Simulation summary

* Gd3Au7Sn3 (#176): r2SCAN meta-GGA largest magnetic moment from the spin density integrated over an atomic sphere 7.07 Bohr magnetons
* Ag2NiVSe4 (#111): r2SCAN+rVV10 largest magnetic moment from the spin density integrated over an atomic sphere 0.81 Bohr magnetons
* Mg4MnSe5 (Cm): r2SCAN+rVV10 largest magnetic moment from the spin density integrated over an atomic sphere 4.29 Bohr magnetons
* Sc3MnC3 (#63): r2SCAN meta-GGA largest magnetic moment from the spin density integrated over an atomic sphere 1.08 Bohr magnetons
* Eu2Au2Sn5 (#11): r2SCAN meta-GGA largest magnetic moment from the spin density integrated over an atomic sphere 6.86 Bohr magnetons
* K2NpW3O12 (#166): r2SCAN+U largest magnetic moment from the spin density integrated over an atomic sphere 2.58 Bohr magnetons
* URhAl (#189): r2SCAN meta-GGA largest magnetic moment from the spin density integrated over an atomic sphere 2.04 Bohr magnetons [expt.: ordered moment 0.94 μB (ZrNiAl type, for U, polarized neutron diffraction)]
* CrPd5Au6 (#71): r2SCAN meta-GGA largest magnetic moment from the spin density integrated over an atomic sphere 3.68 Bohr magnetons
* Nb2CoRh (P4/mmm): r2SCAN meta-GGA largest magnetic moment from the spin density integrated over an atomic sphere 1.50 Bohr magnetons
* Y2MnFeSi2 (#115): r2SCAN meta-GGA largest magnetic moment from the spin density integrated over an atomic sphere 3.33 Bohr magnetons
* CaCo3Rh3As4 (#187): r2SCAN meta-GGA largest magnetic moment from the spin density integrated over an atomic sphere 1.32 Bohr magnetons
* Ca2TiNbO6 (#11): r2SCAN+U largest magnetic moment from the spin density integrated over an atomic sphere 0.63 Bohr magnetons, energy difference E_non-AM − EAM between the most stable non-altermagnetic and altermagnetic orders -11 meV per magnetic atom
* Pt2MnAl (#123): r2SCAN meta-GGA largest magnetic moment from the spin density integrated over an atomic sphere 4.10 Bohr magnetons
* Ba2LaNpO6 (#14): r2SCAN+U largest magnetic moment from the spin density integrated over an atomic sphere 1.85 Bohr magnetons, energy difference E_non-AM − EAM between the most stable non-altermagnetic and altermagnetic orders -0.6 meV per magnetic atom
* Fe3CuAl4 (#123): r2SCAN meta-GGA largest magnetic moment from the spin density integrated over an atomic sphere 2.20 Bohr magnetons
* BiMg2FeO6 (#146): r2SCAN+U largest magnetic moment from the spin density integrated over an atomic sphere 3.97 Bohr magnetons